[r2SCAN with HSE06 band edges] orthorhombic Ga₃Al₂P₃S₃ (Pmm2), Si dopant on a Ga site, Wyckoff site 1a, (x, y, z) = (0, 0, 0), atomic chemical potentials minimizing the defect formation energy (remark: further charges may be stable): E_form at the VBM (q = +1) = -1.04 eV, E_form at the VBM (q = 0) = 1.50 eV, E_form at the VBM (q = -1) = 3.96 eV